DFT results

formula, symmetry, case, theory, Seebeck coefficient at 300 K (doping 1e+18 per cm³) [μV/K], Seebeck coefficient at 300 K (doping 1e+19 per cm³) [μV/K], Seebeck coefficient at 300 K (doping 1e+20 per cm³) [μV/K]
KSr(CO3)F, No. 187, n-type carriers, HSE06 + SOC, -430, -237, -82